{"formula": "hexagonal Ca₃Mg₂Pt₃", "sg": "P6₃/mcm, hexagonal", "xc": "DFT-r2SCAN", "reflectance at 450 nm [%]": 48, "reflectance at 550 nm [%]": 55, "reflectance at 633 nm [%]": 62, "reflectance at 650 nm [%]": 63}
{"formula": "orthorhombic VSn₂", "sg": "Fddd, orthorhombic", "xc": "DFT-r2SCAN", "reflectance at 450 nm [%]": 55, "reflectance at 550 nm [%]": 55, "reflectance at 633 nm [%]": 54, "reflectance at 650 nm [%]": 54}
{"formula": "TiTaB3", "sg": "Cmcm", "xc": "DFT-r2SCAN", "reflectance at 450 nm [%]": 49, "reflectance at 550 nm [%]": 51, "reflectance at 633 nm [%]": 53, "reflectance at 650 nm [%]": 54}
{"formula": "orthorhombic Pd₃Au₂B", "sg": "Immm, orthorhombic", "xc": "DFT-r2SCAN", "reflectance at 450 nm [%]": 47, "reflectance at 550 nm [%]": 52, "reflectance at 633 nm [%]": 57, "reflectance at 650 nm [%]": 58}